{"compound": "ReSSe7W3", "space_group": "P1", "system": "Mo replacing W (MoW) (next to 2 S and 4 Se), on 1 of 6 sublattice sites", "method": "r2SCAN+D3(BJ)", "average bond length at the dopant site (6 nearest neighbors) [Å]": 2.493}